La6Co2Pd (P-31m) by r²SCAN+rVV10 -> mean Bader basin volume (La) 34.6 Å³, mean Bader basin volume (Co) 23.9 Å³, mean Bader basin volume (Pd) 31.5 Å³
Ba2RhPtIn4 (Amm2) by r²SCAN -> mean Bader basin volume (Ba) 27.7 Å³, mean Bader basin volume (Rh) 24.5 Å³, mean Bader basin volume (Pt) 27.6 Å³, mean Bader basin volume (In) 26.3 Å³
magnesium scandium selenide spinel by r²SCAN -> mean Bader basin volume (Mg) 7.0 Å³, mean Bader basin volume (Sc) 10.8 Å³, mean Bader basin volume (Se) 36.5 Å³
BaPtS2 (#63) by r²SCAN+rVV10 -> mean Bader basin volume (Ba) 26.8 Å³, mean Bader basin volume (Pt) 23.2 Å³, mean Bader basin volume (S) 25.9 Å³
Ac2O7Pa2 (#227) by r²SCAN -> mean Bader basin volume (Ac) 21.0 Å³, mean Bader basin volume (Pa) 19.0 Å³, mean Bader basin volume (O) 14.5 Å³
Ca3La2Pt4 (#14) by r²SCAN -> mean Bader basin volume (Ca) 13.7 Å³, mean Bader basin volume (La) 23.1 Å³, mean Bader basin volume (Pt) 33.5 Å³
MnNb3Se6 (#182) by r²SCAN -> mean Bader basin volume (Mn) 11.8 Å³, mean Bader basin volume (Nb) 14.4 Å³, mean Bader basin volume (Se) 25.9 Å³
VMoAs4 (Cm) by r²SCAN -> mean Bader basin volume (V) 9.9 Å³, mean Bader basin volume (Mo) 14.1 Å³, mean Bader basin volume (As) 18.8 Å³
CaGaGePt2 (#129) by r²SCAN -> mean Bader basin volume (Ca) 13.6 Å³, mean Bader basin volume (Pt) 24.7 Å³, mean Bader basin volume (Ga) 14.8 Å³, mean Bader basin volume (Ge) 15.7 Å³
strontium metasilicate (SrSiO3) (#2) by r²SCAN -> mean Bader basin volume (Sr) 17.4 Å³, mean Bader basin volume (Si) 2.8 Å³, mean Bader basin volume (O) 16.9 Å³
CaP2Pd4Sn (#123) by r²SCAN -> mean Bader basin volume (Ca) 12.7 Å³, mean Bader basin volume (Pd) 19.1 Å³, mean Bader basin volume (Sn) 17.9 Å³, mean Bader basin volume (P) 17.1 Å³
AgAl12Ga3 (#123) by r²SCAN -> mean Bader basin volume (Ag) 20.9 Å³, mean Bader basin volume (Ga) 19.2 Å³, mean Bader basin volume (Al) 15.7 Å³
BaSrCaBr6 (P-31c) by r²SCAN+rVV10 -> mean Bader basin volume (Ba) 29.1 Å³, mean Bader basin volume (Sr) 19.4 Å³, mean Bader basin volume (Ca) 13.7 Å³, mean Bader basin volume (Br) 44.8 Å³
KTe6Th2Tl3 (#12) by r²SCAN+rVV10 -> mean Bader basin volume (K) 21.3 Å³, mean Bader basin volume (Tl) 33.4 Å³, mean Bader basin volume (Th) 24.7 Å³, mean Bader basin volume (Te) 46.4 Å³
Sr2Zn3 (#63) by r²SCAN -> mean Bader basin volume (Sr) 22.9 Å³, mean Bader basin volume (Zn) 30.9 Å³
La3OSb2 (#62) by r²SCAN+rVV10 -> mean Bader basin volume (La) 24.1 Å³, mean Bader basin volume (Sb) 45.3 Å³, mean Bader basin volume (O) 14.4 Å³